Task: estimate the r²SCAN result for ordered Zr0.4Ti0.6C(001) surface (space group Immm, orthorhombic) (thickness t = 7.9 Å).
Answer: calculated band gap 0.00 eV

Q: What does HSE give for ZnIBr (space group Ima2, orthorhombic)?
A: The calculated band gap is 4.52 eV.

Q: What does HSE give for CaAu6Ge2 (space group P4/mmm, tetragonal)?
A: The calculated band gap is 0.00 eV.

Q: What does sX-LDA give for MgIn2HfN4 (space group P2/m, monoclinic)?
A: The calculated band gap is 2.28 eV.

Q: What does r²SCANh give for BaPbS4 (space group I4, tetragonal)?
A: The calculated band gap is 2.05 eV.

Q: What does HSE give for CuPdAsO6 (space group P-31c, trigonal)?
A: The calculated band gap is 0.52 eV.

Task: estimate the GW (G0W0 from PBE) result for LiZnAs (space group F-43m, cubic) (constrained to the LiZnP lattice).
Answer: calculated band gap 1.31 eV
When unstrained LiZnAs (F-43m) is measured, the band gap is 1.5 eV (direct).

Task: estimate the r²SCAN result for K2Ba2O3 (space group C2/m, monoclinic).
Answer: calculated band gap 1.37 eV

Q: What does HSE give for Sr3VPO8 (space group R3m)?
A: The calculated band gap is 5.42 eV.

Task: estimate the LDA result for Cs2SrPb2Se4 (space group C2/m, monoclinic) (-1.5% biaxial strain parallel to (001)).
Answer: calculated band gap 1.02 eV

Task: estimate the GAM result for Y4P3Se (space group I4/mmm, tetragonal).
Answer: calculated band gap 0.00 eV

Q: What does LDA give for CO2 (space group Pbcn, orthorhombic)?
A: The calculated band gap is 6.46 eV.